SrAg6Si2 [P4/mmm] was studied in DFT-r2SCAN, where its total spin moment equals 0.00 μB/formula unit.
Cs3LiPa2Se6 [C2/m] was studied in r2SCAN+rVV10, where its total spin moment per formula unit equals 0.00 μB.
MgMn2Se2Te [Imm2] was studied in PBEsol+SOC (remark: not the ground state), where its magnetic moment per formula unit equals 10.00 μB.
Within BEEF-vdW, TiAu2 [I4/mmm] (remark: in its own antiferromagnetic order) is found to have a total spin moment of 0.00 μB per formula unit.
Ag7Fe2O2Cl9 [Immm] was studied in r2SCAN+U+rVV10, where its magnetic moment per formula unit equals 0.00 μB.
Within r2SCAN+rVV10, Co3Bi [P-3] (remark: the magnetic order is undecided) is found to have a magnetic moment per formula unit of 5.45 μB.
SnGeTeSe [R3m] was studied in DFT-r2SCAN, where its magnetic moment per formula unit equals 0.00 μB.
Within DFT-PBE, SrCaScRuO6 [R3] (remark: another spin order may be lower) is found to have a net magnetic moment of 3.0 μB per formula unit.
Within DFT-r2SCAN, AuZnGa [F-43m] is found to have a total spin moment per formula unit of 0.00 μB.
CaY2BeO5 [Pnma] was studied in DFT-r2SCAN, where its net magnetic moment equals 0.00 μB per formula unit.
Ga2NbO5 [P-1] was studied in DFT-r2SCAN (remark: the magnetic order is undecided), where its total spin moment per formula unit equals 0.10 μB.
Within DFT-PBEsol, Li13Mg3Pd5Ge5Te3 [R3m] is found to have a total magnetic moment of 0.00 μB/formula unit.
WSiP3 [R3m] was studied in DFT-r2SCAN, where its net magnetic moment equals 0.00 μB/formula unit.
Within r2SCAN+rVV10, MoFeGe [F-43m] is found to have a total spin moment of 0.00 μB per formula unit.
Nd2CN2O2 [P-3m1] was studied in vdW-DF2 (remark: other calculations of this phase find no net moment), where its total spin moment per formula unit equals 6.00 μB.
YZr2TaO8 [P2/c] was studied in DFT-HSE06, where its net magnetic moment equals 0.00 μB per formula unit.
Within DFT-r2SCAN, Hf4SiN2 [Cmcm] is found to have a total spin moment per formula unit of 0.00 μB.
Within r2SCAN+rVV10, Ba2RhIrSb2 [P-4m2] (remark: the magnetic order is undecided) is found to have a total spin moment of 0.73 μB/formula unit.
Within r2SCAN+rVV10, Sr2AgO2I2 [I4/mmm] is found to have a total spin moment per formula unit of 0.00 μB.
Within HSE03, TiFeNiAl [F-43m] (remark: doubtful; other calculations of this phase find no net moment) is found to have a net moment of 1.01 μB/formula unit.
Within HSEsol, AgBS2 [P-4m2] is found to have a net moment of 0.00 μB/formula unit.
TiMoSi4 [P4/mmm] was studied in DFT-r2SCAN (remark: the magnetic order is undecided), where its magnetic moment equals 0.00 μB/formula unit.
CaBe2(NH3)2F6 [P-3] was studied in r2SCAN+rVV10, where its net moment per formula unit equals 0.00 μB.
PdPtSe2 [Pmmm] was studied in DFT-r2SCAN, where its magnetic moment per formula unit equals 0.00 μB.